DFT (r2SCAN) run on Al₁₂Ba₂Pd₇ (P6̄) finished: interband ε2 (0.5 eV) = 72, interband ε2 (0.75 eV) = 43, interband ε2 (1 eV) = 36, interband ε2 (1.25 eV) = 27, interband ε2 (1.5 eV) = 22, interband ε2 (2 eV) = 17
DFT (r2SCAN) run on RbVO₂(SO₄)·3H₂O (P2₁) finished: quadrupole coupling size (V) = 9.34 MHz, highest NQR line (V) = 1.81 MHz, field gradient Vzz (S) = -3.14 ×10²¹ V/m², field gradient's asymmetry (S) = 0.26, quadrupole coupling size (S) = 5.26 MHz, highest NQR line (S) = 2.66 MHz